DFT results

trigonal InSnSe$_3$ (P$\bar{3}$1m, no. 162) by r2SCAN+rVV10 => depth of the monolayer valence band maximum below the vacuum level 5.96 eV, monolayer electron affinity χ 4.71 eV, monolayer thickness t (top to bottom atomic plane) 3.61 Å, monolayer strain on release from the crystal 0.0 %, interlayer spacing in the crystal 6.96 Å, shortest interatomic distance between layers 3.79 Å
hexagonal Ge$_3$Sb$_2$O$_9$ (P6$_3$/m, no. 176) by r2SCAN+rVV10 => depth of the monolayer valence band maximum below the vacuum level 6.65 eV, monolayer electron affinity χ 1.88 eV, monolayer thickness t (top to bottom atomic plane) 4.81 Å, monolayer strain on release from the crystal 1.3 %, interlayer spacing in the crystal 4.77 Å, shortest interatomic distance between layers 2.76 Å
Mn2TeS6 (C2/m) by r2SCAN+rVV10 => depth of the monolayer valence band maximum below the vacuum level 5.84 eV, monolayer electron affinity χ 5.26 eV, monolayer thickness t (top to bottom atomic plane) 2.93 Å, interlayer spacing in the crystal 5.79 Å, shortest interatomic distance between layers 3.37 Å